r2SCAN+U shifted to the HSE06 gap run on Ra₃Fe₂CmO₉ [P3̄m1] finished: calculated absorption threshold measured from the band-gap energy = 0.29 eV, direct optical absorption onset E_onset at 10 μm⁻¹ = 1.54 eV, direct contribution to the absorption coefficient at 589 nm = 27 per μm, ideal PCE at 0.5 μm absorber thickness (direct transitions only) = 25.6 %
r²SCAN run on Fe₃Rh₁₂Pt [P4/mmm] finished: occupation n_3d per Fe atom = 6.4, occupied Fe 3d band center relative to the Fermi level = -3.67 eV, occupation n_4d per Rh atom = 8.2, occupied Rh 4d band center relative to the Fermi level = -2.89 eV, occupation n_5d per Pt atom = 8.8, occupied Pt 5d band center relative to the Fermi level = -3.96 eV
HSE06 run on GaSiGe₂C₃N [Pm] finished: calculated VBM–CBM gap = 3.1 eV
r²SCAN run on Ti4InBi [Cmmm] (remark: metallic, and in good metals electrons carry most of the heat) finished: B/G = 3.01, longitudinal speed of sound = 4.40 km s⁻¹, shear-wave speed c_s = 2.11 km s⁻¹, average sound velocity = 2.37 km s⁻¹, θ_Debye = 265 K, theoretical minimum κ_L = 0.68 W m-1 K-1
r2SCAN shifted to the HSE06 gap run on CsNaAc₂O₄ [Cmcm] finished: direct optical absorption onset E_onset at 1 μm⁻¹ = 4.69 eV, calculated absorption threshold measured from the band-gap energy = 0.38 eV, direct optical absorption onset E_onset at 10 μm⁻¹ = 5.22 eV, direct contribution to the absorption coefficient at 589 nm = 0.00 per μm, ideal PCE at 0.5 μm absorber thickness (direct transitions only) = 0.0 %
LDA run on MgCoPtIn [P4/mmm], 1 + 1 superlattice (remark: doubtful: it includes the strain energy of another functional's geometry) finished: enthalpy of formation = -0.3 eV per atom
r2SCAN+rVV10 run on C₁₆H₁₂N₄O₂S [P1̄] finished: electron effective mass = 3.60 m₀
r2SCAN+rVV10 with HSE06 band edges run on rock-salt MgO (100) covered by monoclinic TiO (201̄) (remark: this method failed a lab check: a barrier's change between two metals on one substrate) finished: n-type Schottky barrier height = 1.36 eV, p-type Schottky barrier height = 5.33 eV
r2SCAN+rVV10 with independent particles and HSE06's gap run on CuAu-type InGaAs₂ finished: polarization-dependent absorption edge shift = 0.21 eV, IPA optical dielectric constant = 11.48, maximum theoretical power conversion efficiency (PCE) of a solar absorber layer 500 nm thick = 21.4 %, abs. coeff. (589 nm) = 8.23 per μm
r²SCAN run on MnPt₆Zn₅ [Cmmm] finished: Mn spin moment magnitude (with SOC) = 4.04 μB
r²SCAN run on MgZn4Te4S [I-4] finished: calculated VBM–CBM gap = 2.0 eV
r²SCAN run on WFeB3 [Cmcm] finished: nearest-neighbour spacing d(B–B) = 1.76 Å, minimum Fe–B interatomic distance = 2.07 Å, minimum W–B interatomic distance = 2.34 Å
r²SCAN run on Pd3Au3Al2 [P-62m] finished: wavelength at the reflectance minimum = 480 nm, R at the reflectance dip = 43 %
r²SCAN run on Ag2Au3Ga [C2/c] finished: calculated band-gap energy (incl. SOC) = 0.00 eV
r2SCAN+D4 run on chalcopyrite MgSiP₂ [I4̄2d] finished: m_h* (harmonic average over directions) = 0.369 m₀
PBEsol run on BaSrMgS2I2 [Cmmm] finished: cell volume per atom = 30 Å^3/atom